Calculated properties

[DFT (PBEsol)] Co4 Ga1 Nb1 in #216: cell volume V (24 atoms) = 282.3 Å³
[DFT (PBEsol)] Al3 As1 P2 in #9: unit cell volume = 509.8 Å³, number of formula units Z = 4
[r2SCAN meta-GGA] K2 Mg3 P4 Si1 in #21: unit cell volume = 485.4 Å³, number of formula units Z = 2
[r²SCANh] HgTiO3 in R-3: cell volume (hexagonal axes) = 367.2 Å³, number of atoms in the cell = 30
[PBEsol+D3(BJ)] Al5 P4 Sb1 in #119: unit cell volume = 434.9 Å³, number of formula units Z = 2
[PET-OMAD-S (machine-learned potential)] ordered In0.75Al0.25As in #9: volume of the conventional unit cell = 857.7 Å³, number of atoms in the cell = 32
[r2SCAN meta-GGA] Al4 Ni1 Rh2 Ru1 in #38: unit cell volume = 205.8 Å³, number of atoms in the cell = 16
[DFT (PBEsol)] Cu1 Pt1 W1 in #129: volume of the conventional unit cell = 84.00 Å³, number of atoms in the cell = 6, volume per atom = 14.00 Å³